First-principles data

| Crystal | Symmetry | Functional | Bulk resistivity at room temperature [μΩ·cm] |
|---|---|---|---|
| MoCuNi2 | No. 139 | PBEsol | 43 |